According to r²SCAN, Ag2PbO2 (space group C2/c, monoclinic) has a maximum polar-mode LO frequency ωLO of 534 cm⁻¹.
According to r²SCAN, Ba2OF2 (space group Ibam, orthorhombic) has a mean Bader atomic volume of barium of 27.3 Å³, a mean Bader atomic volume of oxygen of 18.8 Å³ and a mean Bader atomic volume of fluorine of 18.7 Å³.
According to r²SCAN, CaAg2GeS4 (space group I-42m, tetragonal) has a formation energy of -0.82 eV per atom.
According to PBEsol, a neutral H interstitial in BeH2 (space group I-42d) (48-atom cell, Be-rich) has a defect formation enthalpy ΔHf of 2.29 eV.
According to r2SCAN+rVV10, (In2O3)0.681(ZnO)0.319 glass (remark: a learned potential made the glass; this method failed its lab check; its conductivities tend to be low) has an Allen-Feldman thermal conductivity at 300 K of 0.820 W/mK and a thermal diffusivity D at T = 300 K of 0.323 mm²/s.
According to r²SCAN, ScRhCuZn (space group I-4m2, tetragonal) has an intensity reflection coefficient at 450 nm of 48 %, an intensity reflection coefficient at 550 nm of 50 %, an intensity reflection coefficient at 633 nm of 49 % and an intensity reflection coefficient at 650 nm of 50 %.
According to r²SCAN, a neutral Sc vacancy (V_Sc) in Sc5Al2Te2 (space group Cmce, orthorhombic) (site 16g at 0.13 0.17 0.33, Sc-rich) has a defect formation enthalpy ΔHf of 1.82 eV.
At the r²SCAN level, Sr3Ag2Au3 (space group Cmcm, orthorhombic) shows a formation energy of -0.62 eV per atom.
At the r²SCAN level, the (110) facet of Gd4MgRh (space group F-43m, cubic) (outermost layer Mg, subsurface Rh, 5 Gd and Gd6Mg2Rh2) shows a direction-averaged surface stress (tensile positive) of 0.6 N/m.
According to r2SCAN with spin–orbit coupling, holes in wurtzite GaSb (space group P63mc) (remark: The undoped crystal's own electrons and holes change the coefficient by 10 μV/K or more up to 10¹⁹ per cm³ at 600 K and up to 10¹⁹ at 900 K, and the second set's often at heavier doping and lower temperature too. Those values, of which some even have their sign reversed, hang on the gap, and on giving electrons and holes the same relaxation time. r2SCAN usually makes a gap too narrow. HSE06 gives these bands a gap of 0.50 eV) has a maximum power factor divided by relaxation time at 300 K of 2.8 ×10¹⁰ W/(m K² s), a maximum power factor divided by relaxation time at 600 K of 9.1 ×10¹⁰ W/(m K² s) and a maximum power factor divided by relaxation time at 900 K of 17 ×10¹⁰ W/(m K² s).
At the PBEsol level, CdSbBr (space group P2_1/m, monoclinic) (on the lattice of CdSbI) shows a calculated electronic band gap of 0.00 eV.
At the r2SCAN with spin–orbit coupling level, holes in Ca3AsN (space group Pnma) shows a thermoelectric power (TEP) at 300 K with doping of 1e+18 per cubic centimetre of 438 μV K⁻¹, a thermoelectric power (TEP) at 300 K with doping of 1e+19 per cubic centimetre of 252 μV K⁻¹, a thermoelectric power (TEP) at 300 K with doping of 1e+20 per cubic centimetre of 111 μV K⁻¹ and a thermoelectric power (TEP) at 300 K with doping of 1e+21 per cubic centimetre of 37 μV K⁻¹.
According to r2SCAN+U shifted to the HSE06 gap, SrFe2(P2O7)2 (space group P-1, triclinic) has a long-wavelength limit of the optical refractive index n∞ of 1.73, an ε_inf of 2.99, a refractive index at a wavelength of 589 nm of 1.76, a long-wavelength refractive-index anisotropy of 0.040, a birefringence value (Δn) at λ = 589 nm of 0.050 and an Abbe's number of 27.
According to HSE06, La7Cu16CoO32 (space group P1, triclinic) has a formation energy of -1.53 eV per atom.
At the r²SCAN level, Mg5Sb4 (space group Cmce) shows a Re(ε) at 633 nm of 14 and an imaginary part of the relative permittivity at 633 nm of 19.
At the r²SCAN level, La2Cu4Zn3Al (space group P-4m2, tetragonal) shows an intraband plasma frequency of 3.75 eV, a vF,rms of 4.01 ×10⁵ m/s, a resistivity–mean free path product (ρλ) of 15.3 ×10⁻¹⁶ Ω m², a lowest Drude plasma frequency of 3.00 eV, a largest principal plasma frequency of 4.07 eV and a ρ × λ (best axis) of 12.7 ×10⁻¹⁶ Ω m².
According to LDA, a 2D sheet of HfSeTe (space group P2_1/m, monoclinic) (2 layers) has an electron work function of 5.14 eV.
According to EAM (force field), PtPd3Co4 (space group I4/mmm, tetragonal) has a lowest q = 0 optical phonon frequency ν_opt (minus sign if imaginary) of 100.9 cm⁻¹.
According to r2SCAN+rVV10, CrSb3S8 (space group R-3m, rhombohedral) has a local magnetic moment on Cr of 2.47 μB.
At the r2SCAN+rVV10 level, (Ta2O5)0.8(Nb2O5)0.2 glass (remark: a learned potential made the glass) shows a ρ of 6.787 g/cm3, a Young's modulus of elasticity of 95.672 GPa, an average cation coordination number of 5.637, an average bond length of 1.952 Å and a ΔEf of -2.992 eV per atom.
According to BEEF-vdW, Co6NiTa2V2 (space group P3m1, trigonal) has a formation energy of -0.05 eV per atom.
According to r²SCAN, LaMgNiAl (space group Cmc2_1, orthorhombic) has a La 5d PDOS per atom integrated over occupied states of 2.6, a lanthanum 5d band centre (filled states only, Fermi level at zero) of -2.30 eV, a La 4f PDOS per atom integrated over occupied states of 0.2, a lanthanum 4f band centre (filled states only, Fermi level at zero) of -1.57 eV, a Ni 3d PDOS per atom integrated over occupied states of 8.9 and a nickel 3d band centre (filled states only, Fermi level at zero) of -2.05 eV.
At the r²SCAN level, Pd4Ag3Au4 (space group Immm, orthorhombic) shows a density of states at the Fermi energy of 0.36 per eV per atom.
At the r²SCAN level, Ce2Zn6Ge3 (space group P-62m, hexagonal) shows a calculated electronic band gap of 0.00 eV.
At the r2SCAN+U level, CoO2 (space group Pnnm, orthorhombic) shows a wavelength of the reflectance dip of 530 nm and a reflectivity at the bottom of the spectral dip of 28 %.
According to HSE06, the (001) facet of MnTiVSe2S2 (space group Cm, monoclinic) (outermost layer Se, subsurface V, from the bulk band edges) has a surface ionization potential (IP) of 6.17 eV.
According to r2SCAN+U, Mg2Ni3O8 (space group C2/m, monoclinic) (at 300 K) has a size of cubic forces relative to harmonic forces in per cent for classical thermal motion of 13, a percent of heat-carrying phonon scattering due to four-phonon processes of 5 and a percentage contribution of tunneling to thermal conductivity of 1.
According to r²SCAN, Cu3TiS4 (space group P-43m, cubic) has a Cu-3d N(EF) per eV per Cu atom of 1.01, a Ti-3d N(EF) per eV per Ti atom of 0.52 and a S-3p N(EF) per eV per S atom of 0.81.
At the r2SCAN+rVV10 level, RbLaMgCl6 (space group P-31c, trigonal) shows a hole effective mass mh* in the (001) plane of 16 m_0 and a hole effective mass along [001] of 9.6 m_0.
At the MACE-MPA-0 (machine-learned potential) level, PbP2O6 (space group C2/m, monoclinic) shows a lowest q = 0 optical phonon frequency ν_opt (minus sign if imaginary) of -507.9 cm⁻¹.
At the r²SCAN level, Ti5Os2 (space group R-3m, rhombohedral) shows an atomic volume of 15.5 Å³ per atom.
At the HSE06 level, ordered Hg0.25Cd0.75Se0.75Te0.25 (space group P3m1, trigonal) shows a calculated electronic band gap of 0.47 eV.